Computed values

r²SCAN predicts that orthorhombic niobium oxyphosphate has a stiffness matrix element C44 of 79.7 GPa, a stiffness matrix element C55 of 59.0 GPa and a stiffness matrix element C66 of 45.0 GPa.
r²SCAN gives AuCu₄Ho (space group F4̄3m) a stiffness matrix element C11 of 200 GPa, a stiffness matrix element C12 of 103 GPa and a stiffness matrix element C44 of 43.8 GPa.
r²SCAN predicts that O 1s core electrons in lanthanum heptatantalate (space group P6̄c2) (reference: IrO2, in space group 136) has a BE relative to the VBM of 527.91 eV, a XPS chemical shift of -2.09 eV, an initial-state term of the binding energy shift ΔE_B of -3.49 eV and a final-state relaxation component of ΔBE of 1.39 eV.
r²SCAN predicts that SrCa3Ti4O12 (space group Pm) has a mass per unit volume of 4.31 g/cc, an energy above the convex hull of competing phases of 10 meV per atom and a cohesive energy (E_coh) of 6.48 eV per atom.
GGA-PBEsol gives a (101̄0) thin film of CrIr₅ (approximately 12 Å in thickness, {11-20}-oriented in the parent hexagonal frame, nickel in place of the outermost iridium) an average nearest-neighbor distance ⟨d_NN⟩ of 2.523 Å, a thickness between the outermost atoms of 10.29 Å and a minimum distance d_min from a substitution site to any atom in the rest of the slab of 2.422 Å.
r2SCAN+U predicts that BaCoO₆Ru (space group P312) has a stiffness matrix element C11 of 214 GPa, a stiffness matrix element C12 of 112 GPa, a stiffness matrix element C13 of 55.6 GPa, a stiffness matrix element C33 of 113 GPa, a stiffness matrix element C44 of 33.8 GPa and a stiffness matrix element C15 of -17.7 GPa.
r2SCAN with spin–orbit coupling predicts that Cs₂CaAg₂(SCN)₆·2H₂O (space group P2₁/c) has a SOC-induced valence-band spin splitting of 0.00 meV, a k-linear spin-splitting coefficient of the valence band of 0.00 eV Å, a CB spin splitting of 0.00 meV and a coefficient α of the linear-in-k spin splitting in the conduction band of 0.00 eV Å.
HSE12s gives B₂LaN₂Sb₂Y (space group P4mm) an average DOS within approximately ±0.2 eV of the Fermi level of 0.235 states/eV per atom.
r²SCAN gives BaAl2Zn2 (space group I4/mmm) a ΔE_f of -0.3 eV per atom.
HSE06+D3 gives lithium antimonide (space group P6₃/mmc) a magnetization M of 0.0 μB/atom.
r²SCAN gives Ni7ZnAs2 (space group I4/mmm) a ΔE_f of -0.2 eV per atom.
r²SCAN predicts that F₇Fr₃Pd (space group P4/mbm) has an atomic volume of 22 Å³ per atom.
r2SCAN, Reuss's bound at 300 K predicts that Sc₂Si (space group Pnma) has a r2SCAN Reuss-averaged bulk modulus at room temperature of 81.2 GPa.
r2SCAN with spin–orbit coupling gives Cs₂F₆FeK double perovskite a μ_orb of Fe (spins ∥ a) of 0.009 μB.
r2SCAN+rVV10 gives the cubic BeSe(110)/half-Heusler VFeSb(110) interface an interfacial work of separation of 0.866 J/m², a shortest interatomic distance across the interface of 2.26 Å and an interfacial dipole of 0.370 eV.
r²SCAN gives ClO₈PPr₄ (space group Pmn2₁) a n_a of 1.854, a refractive index for polarisation parallel to the b-axis of 1.944 and a refractive index n_c (E ∥ c) of 1.949.
r²SCAN gives Bi₃Cu₂O₁₄Sb₃ (space group R3̄m) a mass per unit volume of 7.99 g/cc.
r²SCAN predicts that Ca₂GaMgN (space group P4/mmm) has a N NQR frequency ν_NQR (highest line) of 0.926 MHz.
vdW-DF3-opt2 predicts that ordered PtTe₀.₂₅Se₀.₇₅ (space group P3m1) has a mass per unit volume of 11.31 g/cc and an electronic DOS g(E_F) of 0.539 per eV per atom.
r²SCAN predicts that MoRh₅Zr₆ (space group Cmmm) has a mean net atomic charge of Zr from Bader analysis of 1.50 e, a mean net atomic charge of Mo from Bader analysis of -1.06 e and a mean net atomic charge of Rh from Bader analysis of -1.59 e.
r²SCAN gives B₄CrSc (space group Pbam) a scandium electric field gradient (V_zz) of -1.51 ×10²¹ V/m², an asymmetry parameter η of the Sc EFG tensor of 0.30, a Sc quadrupolar coupling constant C_Q (absolute value) of 8.05 MHz, a Sc NQR frequency ν_NQR (highest line) of 1.71 MHz, a chromium electric field gradient (V_zz) of -1.80 ×10²¹ V/m² and an asymmetry parameter η of the Cr EFG tensor of 0.66.
r2SCAN+U shifted to the HSE06 gap predicts that cobalt indate (space group Fd3̄m) has a direct absorption coefficient at 589 nm of 0.00 per μm and a theoretical maximum power conversion efficiency of a 0.5 μm thick solar cell from direct absorption of 1.8 %.
r²SCAN predicts that F₄O₂Rb₂Te (space group C2/m) has an atomic volume of 17 Å³ per atom.
PBEsol+DMFT predicts that a (001) film of AgNiO2 (about 7 Å thick (on the ordered crystal's own axes)) has a largest long-lived d-shell local moment in the paramagnetic state of 1.175 μB and a largest equal-time local magnetic moment of any d shell of 1.531 μB.